Calculated properties

DFT (r2SCAN) gives Co₂CrMo (space group Fm-3m) a molybdenum site moment of 0.21 μ_B, a chromium site moment of 2.61 μ_B and a cobalt site moment of 1.53 μ_B.
DFT (r2SCAN) gives Sr5Pd2Ge (space group I4/mcm) a germanium site moment of 0.03 μ_B.
DFT (r2SCAN) gives Pt₇MnSr₂P₃ (space group I-4m2) a manganese site moment of 4.29 μ_B.
DFT (r2SCAN) gives TiAmCdSbO₇ (space group Imma) an americium site moment of 5.37 μ_B.